Computed values

We ran SCAN+rVV10 on Nb4CuSn [I422] and found that its volume of the conventional unit cell is 211.0 Å³ and its number of atoms in the cell is 12.
When SrAgSbSe3 [P21/m] is calculated with MS1, the volume of the conventional unit cell (Z = 2) is 323.7 Å³.
We ran SevenNet-l3i5 (machine-learned potential) on PX-phase PbTiO3 and found that its unit-cell volume is 614.7 Å³, its number of atoms in the cell is 40 and its volume per atom is 15.37 Å³.
We ran r2SCAN+rVV10 on KAs [P212121] and found that its unit cell volume is 487.7 Å³ and its number of atoms in the cell is 16.
We ran optB88-vdW on PtSeTe [P3m1] and found that its conventional cell volume (3 atoms) is 71.59 Å³.
When Cu10SnGe [C2/m] is calculated with HSE06 hybrid DFT, the unit-cell volume is 313.1 Å³ and the number of formula units Z is 2.
When TiWCo6 [P4/mmm] is calculated with DFT (PBE), the conventional cell volume is 91.87 Å³ and the number of formula units Z is 1.
When Mg2CdZn3Te6 [P3m1] is calculated with DFT-LDA, the unit cell volume (12 atoms) is 361.8 Å³ and the volume per atom is 30.15 Å³.
We ran r2SCAN meta-GGA on Ca3NP [P63/mmc] and found that its volume of the unit cell (10 atoms) is 211.9 Å³.
When ScNb3Ru4 [Im-3m] is calculated with r2SCAN meta-GGA, the unit cell volume (16 atoms) is 253.1 Å³.
We ran rev-vdW-DF2 on SnV2S5Te [P3m1] and found that its unit cell volume is 178.9 Å³ and its number of formula units Z is 1.
When A15 Nb3Ir is calculated with r2SCAN+SOC, the unit-cell volume (8 atoms) is 136.6 Å³.
We ran HSE06 hybrid DFT on MoRh [Cmmm] and found that its cell volume (8 atoms) is 115.4 Å³.
When PdAuIn4 [P4/mmm] is calculated with r2SCAN meta-GGA, the unit-cell volume is 135.8 Å³ and the number of atoms in the cell is 6.
When RuCo2Al3 [P4/mmm] is calculated with DFT (PBEsol), the cell volume V (Z = 1) is 71.78 Å³.
We ran r2SCAN meta-GGA on SrRuFeO6 [P312] and found that its volume of the conventional unit cell (Z = 1) is 117.9 Å³.